## Hf2CN (Pnnm)
HSE results
unit cell volume (8 atoms): 96.56 Å³

## Li2AlNbO4 (P63/mmc)
r²SCAN results
unit-cell volume (Z = 2): 140.6 Å³
volume per atom: 8.790 Å³

## MgPt3 (Pm-3m)
EAM (force field) results
unit-cell volume: 62.43 Å³
number of formula units Z: 1
volume per atom: 15.61 Å³

## Ba2Au3Ga5 (Ibam)
r²SCAN results
cell volume V: 904.8 Å³
number of formula units Z: 4

## Ba3CaF8 (Pm-3m)
PET-MAD-S 1.6+D3(BJ) (machine-learned potential) results
unit cell volume: 215.0 Å³
number of formula units Z: 1

## Ge5HfN8 (Pm)
PET-OMat-S (machine-learned potential) results
unit cell volume: 188.4 Å³
number of atoms in the cell: 14

## Mn4Fe3CoAl4 (I4mm)
r²SCAN results
remark: doubtful: the cell isn't fully relaxed
conventional cell volume: 306.1 Å³
number of atoms in the cell: 24
volume per atom: 12.75 Å³

## PdPt2S3 (Cmc21)
PET-MAD-S 1.6 (machine-learned potential) results
unit-cell volume (24 atoms): 425.5 Å³

## Y4SbS3 (Cmmm)
HSE results
unit-cell volume (16 atoms): 368.6 Å³

## Mo4SiC2P (P-6m2)
rVV10 results
volume of the conventional unit cell (8 atoms): 104.7 Å³

## Sc5Ru4Au (P4/mmm)
r²SCAN results
unit-cell volume: 168.4 Å³
number of atoms in the cell: 10

## KGaNpO5 (C2/c)
r²SCAN results
volume of the conventional unit cell (32 atoms): 497.0 Å³

## MnNi7 (Im-3m)
GGA-PBEsol results
volume of the conventional unit cell: 171.4 Å³
number of atoms in the cell: 16

## PbMgSe2 (P3m1)
RPBE results
volume of the unit cell (4 atoms): 140.6 Å³

## BaPd2Ga (Pmmn)
r²SCAN results
unit cell volume: 189.3 Å³
number of atoms in the cell: 8
volume per atom: 23.66 Å³

## Sr2Pd3In (R-3m)
r²SCAN results
volume of the unit cell (hexagonal axes, 18 atoms): 394.6 Å³

## delafossite LaCuO2
PET-OMat-S (machine-learned potential) results
unit cell volume (hexagonal axes): 219.3 Å³
number of atoms in the cell: 12

## C (Fd-3m)
r²SCAN results
unit-cell volume: 45.19 Å³
number of atoms in the cell: 8
volume per atom: 5.649 Å³

## CaScRh3Si (R-3m)
r²SCAN results
volume of the unit cell (hexagonal axes, 36 atoms): 588.2 Å³

## NaYGe2O6 (P4/mmm)
SevenNet-l3i5 (machine-learned potential) results
cell volume V (Z = 1): 107.6 Å³

## ordered SrS0.5Te0.5 (P4/mmm)
GGA-PBEsol results
cell volume V (4 atoms): 126.5 Å³
volume per atom: 31.63 Å³

## ZnNbF6 (P312)
GGA-PBEsol results
volume of the unit cell: 103.0 Å³
number of formula units Z: 1

## ZrTi2ZnIn2 (I4/mmm)
r2SCAN+SOC results
cell volume (Z = 4): 449.1 Å³
volume per atom: 18.71 Å³

## ScAuAg (P4/mmm)
r²SCAN results
unit-cell volume: 110.6 Å³
number of atoms in the cell: 6